Computed values

| Formula | Symmetry | Theory | Remark | net magnetization [μ_B/atom] |
|---|---|---|---|---|
| hexagonal HoGaO3 | P63cm, #185 | r2SCAN | 4f moments left out | 0.0 |
| LiFeCr4S8 | F-43m, #216 | r2SCAN | - | 0.5 |
| Ba4Mn3MoO12 | R3m, #160 | r2SCAN+U | the magnetic order is undecided | 0.2 |
| BiHgS2Br | C2/m, #12 | r2SCAN | - | 0.0 |